SevenNet-0 (machine-learned potential) run on orthorhombic ordered Sc0.5In0.25Al0.25N in Cmmm, #65 finished: bulk modulus B = 208 GPa
r²SCAN+rVV10 run on cubic ordered In0.75Al0.25As in P-43m, #215 finished: bulk modulus B = 64 GPa
r2SCAN run on monoclinic Hf2ZrN4 in C2/m, #12 finished: bulk modulus B = 202 GPa
r2SCAN run on Y2CO in R-3m finished: bulk modulus B = 138 GPa
r2SCAN run on orthorhombic HfZr2IrAg2Al3 in Amm2, #38 finished: bulk modulus B = 136 GPa
r2SCAN run on tetragonal LiTi4O5 in I4/m, #87 finished: bulk modulus B = 202 GPa
PBEsol run on CaCdCu4O6 in Pmm2 finished: bulk modulus B = 78 GPa
r²SCAN+U run on tetragonal ordered Ba0.125Sr0.875CuF4 in I422, #97 finished: bulk modulus B = 71 GPa
r2SCAN run on Ti3VS6 in P-31c finished: bulk modulus B = 76 GPa
r²SCAN+rVV10 run on cubic ordered Ba0.0625Sr0.9375O in Im-3m, #229 finished: bulk modulus B = 95 GPa
AM05 run on rock salt LiF finished: bulk modulus B = 67 GPa [observed: bulk modulus 70 GPa (isothermal, extrapolated to 0 K)]
r2SCAN run on ErOs2 in P63/mmc finished: bulk modulus B = 233 GPa
rVV10 run on tetragonal MnPt2PdCo2 in P4mm, #99 finished: bulk modulus B = 152 GPa
r2SCAN run on MnRuCoAl in F-43m finished: bulk modulus B = 201 GPa
r2SCAN run on monoclinic CaMg2Ga2N4 in Cm, #8 finished: bulk modulus B = 130 GPa
r²SCAN+rVV10 run on Hf3Te4 in C2/m finished: bulk modulus B = 71 GPa
r2SCAN run on Co4H in P-3m1 finished: bulk modulus B = 218 GPa
r2SCAN run on rhombohedral Ni3Se2 in R32 finished: bulk modulus B = 117 GPa
r2SCAN run on monoclinic TmY15O24 in C2, #5 finished: bulk modulus B = 150 GPa
r2SCAN run on Ni5Ir4 in I4/mmm finished: bulk modulus B = 275 GPa
r2SCAN run on orthorhombic Li5NBr2 in Immm, #71 finished: bulk modulus B = 28 GPa